With r²SCAN, we obtain for Au₂CdGeS₄ in Pmn2₁, No. 31 (under biaxial strain of -1.6% in the (100) plane) an elastic strain energy of 2.137 meV atom⁻¹ and a direction-averaged in-plane stress σ_ip (positive for tension) of -0.855 GPa. Calculations on In4PAsSb2 in Pmm2 (+1% biaxial strain in the (001) plane) with GGA-PBEsol yield an elastic strain energy of 1.255 meV atom⁻¹ and a direction-averaged in-plane stress σ_ip (positive for tension) of 0.652 GPa. Calculations on MgCu7S5Se3 in P3m1 (+1.5% biaxial strain in the (0001) plane, other dimensions held) with PET-MAD-S 1.6 (machine-learned potential) yield an elastic strain energy of 4.439 meV atom⁻¹ and a direction-averaged in-plane stress σ_ip (positive for tension) of 2.426 GPa. Calculations on Ru₉Ni in P6̄m2, No. 187 (under biaxial strain of -1.2% in the (0001) plane) with PET-OMat-S (machine-learned potential) yield an elastic strain energy of 7.293 meV atom⁻¹ and a direction-averaged in-plane stress σ_ip (positive for tension) of -7.404 GPa. Calculations on Zn2STe in P3m1 (-2.4% biaxial strain in the (11-20) plane) with r²SCAN yield an elastic strain energy of 9.688 meV atom⁻¹ and a direction-averaged in-plane stress σ_ip (positive for tension) of -2.697 GPa. Calculations on CdZn₄SeTe₄ in Cm, No. 8 (shear strain of +1.2% between the [0001] and [11̄00] directions) with Stillinger-Weber (force field) yield an elastic strain energy of 0.284 meV atom⁻¹ and a shearing stress of 0.269 GPa. Calculations on InGeP in P3m1, No. 156 (under biaxial strain of +0.75% in the (0001) plane) with PBEsol+D3(BJ) yield an elastic strain energy of 1.175 meV atom⁻¹ and a direction-averaged in-plane stress σ_ip (positive for tension) of 1.080 GPa. Calculations on Pb2CdS2Se in Cm (+2% biaxial strain in the (001) plane) with mBEEF yield an elastic strain energy of 2.951 meV atom⁻¹ and a direction-averaged in-plane stress σ_ip (positive for tension) of 0.882 GPa. With r²SCAN, we obtain for RaAlInTe₄ in I222, No. 23 (uniaxial strain ∥ [100]: +1.2%) an elastic strain energy of 0.819 meV atom⁻¹ and a uniaxial stress (tension positive) of 0.566 GPa. With GGA-PBEsol, we obtain for CuHg2InS4 in Cm (-2.4% biaxial strain in the (100) plane) an elastic strain energy of 8.764 meV atom⁻¹ and a direction-averaged in-plane stress σ_ip (positive for tension) of -2.470 GPa. With MS-B86bl, we obtain for wurtzite GaP in P63mc (+0.5% biaxial strain in the (11-20) plane) an elastic strain energy of 0.740 meV atom⁻¹ and a direction-averaged in-plane stress σ_ip (positive for tension) of 1.094 GPa. With SevenNet-l3i5 (machine-learned potential), we obtain for Sc₂W₂BC₂ in P1, No. 1 (under biaxial strain of -1.6% in the (001) plane) an elastic strain energy of 7.370 meV atom⁻¹ and a direction-averaged in-plane stress σ_ip (positive for tension) of -5.602 GPa. Calculations on TaNb9 in P4/mmm (+1% biaxial strain in the (001) plane) with r²SCAN (remark: doubtful) yield an elastic strain energy of 1.782 meV atom⁻¹. Calculations on Al₆N₅P in P31m, No. 157 (under biaxial strain of +2.4% in the (0001) plane) with PET-OMAD-S (machine-learned potential) yield an elastic strain energy of 15.17 meV atom⁻¹ and a direction-averaged in-plane stress σ_ip (positive for tension) of 8.429 GPa. Calculations on CsCaP in P4/nmm, No. 129 (+1% biaxial strain in (001), no Poisson relaxation) with PET-OMat-S (machine-learned potential) yield an elastic strain energy of 1.186 meV atom⁻¹ and a direction-averaged in-plane stress σ_ip (positive for tension) of 0.514 GPa. Calculations on PbSiGe₂ in Amm2, No. 38 (uniaxial strain ∥ [100]: -0.8%) with PET-OMat-S (machine-learned potential) yield an elastic strain energy of 0.348 meV atom⁻¹ and a uniaxial stress (tension positive) of -0.505 GPa. Calculations on In₅As₃SO₂ in Pmm2, No. 25 (uniaxial strain ∥ [100]: +1.6%) with r2SCAN+rVV10 yield an elastic strain energy of 1.575 meV atom⁻¹ and a uniaxial stress (tension positive) of 1.218 GPa. Calculations on CdZn₂S₃ in I4̄m2, No. 119 (under biaxial strain of -1.5% in the (001) plane) with Stillinger-Weber (force field) yield an elastic strain energy of 3.504 meV atom⁻¹ and a direction-averaged in-plane stress σ_ip (positive for tension) of -1.717 GPa. With PET-OMat-S (machine-learned potential), we obtain for V₆MnCo in Cmmm, No. 65 (under biaxial strain of +0.75% in the (010) plane) an elastic strain energy of 1.543 meV atom⁻¹ and a direction-averaged in-plane stress σ_ip (positive for tension) of 2.642 GPa. Calculations on K₂HfCl₂I₄ in C2/m, No. 12 (uniaxial strain ∥ [001]: +2.4%) with SevenNet-0 (machine-learned potential) yield an elastic strain energy of 0.765 meV atom⁻¹ and a uniaxial stress (tension positive) of 0.244 GPa. Calculations on orthorhombic SrCuO₂ (uniaxial strain ∥ [001]: -2.4%) with CHGNet 0.3.0 (machine-learned potential) yield an elastic strain energy of 3.269 meV atom⁻¹ and a uniaxial stress (tension positive) of -3.067 GPa. Calculations on CdCN2 in R-3m (-0.75% uniaxial strain along [1-100]) with r²SCAN yield an elastic strain energy of 0.251 meV atom⁻¹ and a uniaxial stress (tension positive) of -0.644 GPa. With GGA-PBEsol, we obtain for brownmillerite Sr2In2O5 in Ima2 (+1.6% uniaxial strain along [100]) an elastic strain energy of 1.243 meV atom⁻¹ and a uniaxial stress (tension positive) of 1.622 GPa. Calculations on AlB₂N₃ in P4̄m2, No. 115 (under biaxial strain of +1% in the (001) plane) with r²SCAN yield an elastic strain energy of 2.648 meV atom⁻¹ and a direction-averaged in-plane stress σ_ip (positive for tension) of 6.284 GPa.